formula & symmetry & system & theory & remark & result \\
\hline
Pb2NbO2(SeO3)2Cl & P21 & F on O's site, site 2a at 0.33 0.51 0.76, in the growth that favours it most & r2SCAN with HSE06 band edges & further charges may be stable & energy of defect formation with the Fermi level at the gap centre 0.01 eV \\
CeNiBeSi2 & I-4m2 & - & r²SCAN & - & shortest Be–Si bond length 2.32 Å; shortest Ni–Si bond length 2.32 Å; shortest Ce–Si bond length 3.07 Å \\
NiC$_2$N$_2$SeS & Cm & +3% strain along [010], no Poisson relaxation & TASK & - & largest single-site spin moment (m$_{max}$) 1.480 μ_B \\
ordered YGa$_{4.5}$Al$_{0.5}$ & P4/mmm & - & r²SCAN & - & Y 4d projected DOS at the Fermi level (states/eV per Y atom) 0.42; Ga 4s projected DOS at the Fermi level (states/eV per Ga atom) 0.10; Ga 4p projected DOS at the Fermi level (states/eV per Ga atom) 0.27; Al 3p projected DOS at the Fermi level (states/eV per Al atom) 0.12 \\